Simulation summary

* NpCl3 (P63/m, No. 176): r2SCAN+rVV10 convex hull distance ΔE_hull 0.0 meV per atom, cohesive energy Ec 4.75 eV per atom, D_calc 5.65 g/cc, formation energy with SOC -2.469 eV per atom; vs experimental value: density = 5.58 g/cm³ (given as specific gravity), formation enthalpy = -904 kJ/mol (hexagonal, 298 K)
* C20H12Cl4N2 (P21/c, No. 14): r2SCAN+rVV10 convex hull distance ΔE_hull 324 meV per atom, cohesive energy Ec 5.17 eV per atom, D_calc 1.57 g/cc
* PuBrCl2 (Cc, No. 9): r2SCAN+rVV10 convex hull distance ΔE_hull 87 meV per atom, cohesive energy Ec 4.19 eV per atom, D_calc 5.05 g/cc, formation energy with SOC -2.203 eV per atom
* half-Heusler SnPdHf (F-43m, No. 216): r²SCAN convex hull distance ΔE_hull 0.0 meV per atom, cohesive energy Ec 5.35 eV per atom, D_calc 10.6 g/cc, formation energy with SOC -0.772 eV per atom